Simulation summary

revTPSS predicts that N at an interstitial site (N_i) in D03 Ta3W in Fm-3m has a binding energy of a single interstitial N atom of 2.07 eV, a relaxation volume Ω_rel of an interstitial nitrogen atom of 7.0 Å³ and a change in total magnetic moment of the cell on adding one N atom of 0.00 μB.